Computed values

With r2SCAN+rVV10, we obtain for Li2PbTeO6 [Pnn2] a formation energy of -1.52 eV/atom.
Calculations on Mg$_3$Y$_4$ [I4/mmm] with r2SCAN yield an elastic modulus c$_{11}$ of 69.5 GPa, an elastic modulus c$_{12}$ of 17.8 GPa, an elastic modulus c$_{13}$ of 38.3 GPa, an elastic modulus c$_{33}$ of 47.4 GPa, an elastic modulus c$_{44}$ of 45.0 GPa and an elastic modulus c$_{66}$ of 28.8 GPa.
Calculations on La2CuGaO6 [R32] with r2SCAN+U yield a formation energy of -2.65 eV/atom.
Calculations on CaTi2Rh3 [P4/mmm] with r2SCAN yield a worst-axis ρ$_{0λ}$ of 19.2 ×10⁻¹⁶ Ω m².
With r2SCAN, we obtain for Ni3Ge [I4/mmm] a basal-plane ρλ of 11.80 10⁻¹⁶ Ω m² and a ρ$_0$ × λ (∥ c) of 5.557 10⁻¹⁶ Ω m².
Calculations on Sc3Zr [P-6m2] with r2SCAN yield a 400–700 nm absorption cross section per volume of a sphere in water in the small-particle limit of 16 μm²/μm³ and a 700–1350 nm absorption cross section per volume of a sphere in water in the small-particle limit of 5.0 μm²/μm³.
With PBEsol, we obtain for CoMnTbSi$_2$ [I$\bar{4}$m2] a computed bandgap energy of 0.00 eV.
Calculations on Zr$_6$SiGe$_5$ [C2] with mBEEF (remark: doubtful: it includes the strain energy of another functional's geometry) yield an E$_{mix}$ (ref. ZrSi and ZrGe, both Cmcm) of 4.014 meV atom⁻¹.